Computed values

trigonal CaZn₂P₂ (P3̄m1, No. 164); HSE06 with spin-orbit coupling where it matters, averaged at 300 K, over all directions; avg. mh* at the HSE06 level: 0.43 m0
HgInAsSe (R3m); HSE06 with spin-orbit coupling where it matters, averaged at 300 K, over all directions; avg. mh* at the HSE06 level: 0.31 m0